First-principles data

Co<sub>2</sub>FeN<sub>3</sub> in #44
functional: r²SCAN
total spin moment: 1.53 μB/formula unit

Fe<sub>8</sub>Ni<sub>15</sub>C<sub>6</sub> in #225
functional: PBE
remark: another spin order may be lower
net magnetic moment: 18.94 μB per formula unit

CaBe<sub>2</sub>N<sub>2</sub> in #140
functional: r²SCAN
net moment: 0.00 μB/formula unit

MgCdGe2As4 in I-4
functional: HSEsol
net moment per formula unit: 0.00 μB